Computed values

Calculations on Nb$_{2}$WFe (space group #123) with DFT-r2SCAN yield a d(log moment)/d(log volume) of 2.53 and an incompressibility K of 196 GPa.